PET-OMat-S+D3(BJ) (machine-learned potential) gives Ga3 In1 O6 (space group Cm) a unit cell volume of 233.6 Å³ and a number of atoms in the cell of 20.
r²SCAN+U predicts that Cu16 Fe1 Mg7 O32 (space group C2) has a unit cell volume (Z = 2) of 1249 Å³ and a volume per atom of 11.15 Å³.
r2SCAN meta-GGA gives Fe7Ga3As (space group P63/mmc) a unit cell volume of 286.2 Å³, a number of atoms in the cell of 22 and a volume per atom of 13.01 Å³.
r2SCAN meta-GGA predicts that β-silver orthovanadate has a unit cell volume (Z = 2) of 242.7 Å³.
DFT (PBE) gives S2 Sc1 Si2 V1 (space group P4mm) a unit cell volume (6 atoms) of 92.64 Å³.
r2SCAN meta-GGA gives Na2 Nb1 O4 Ta1 (space group Pmma) a unit cell volume of 173.6 Å³, a number of formula units Z of 2 and a volume per atom of 10.85 Å³.
SevenNet-l3i5 (machine-learned potential) predicts that Gd1 Pt1 Si1 (space group I4$_{1}$md) has a unit cell volume (12 atoms) of 247.9 Å³.
SevenNet-l3i5 (machine-learned potential) gives Hf1 Nb1 S8 Zr2 (space group Pmm2) a unit cell volume of 249.6 Å³ and a number of atoms in the cell of 12.
r2SCAN meta-GGA gives cobalt disilicide (space group I4/mcm) a unit cell volume (12 atoms) of 141.9 Å³ and a volume per atom of 11.83 Å³.
r2SCAN meta-GGA gives Ba2Sc4Cu11 (space group P-3m1) a unit cell volume (17 atoms) of 365.2 Å³.
DFT (PBE) gives Ge1 Ni4 Si3 (space group P2$_{1}$) a unit cell volume of 201.7 Å³ and a number of atoms in the cell of 16.
DFT-LDA predicts that Ge2 Mn2 U1 (space group I4/mmm) has a unit cell volume of 152.7 Å³ and a number of atoms in the cell of 10.